formula & symmetry & theory & result \\
\hline
WNbSi$_{2}$ & P4mm & LAK & conventional cell volume 60.28 Å³; number of atoms in the cell 4; volume per atom 15.07 Å³ \\
La$_{2}$FeC & Immm & r²SCAN+rVV10 & unit cell volume (8 atoms) 203.3 Å³ \\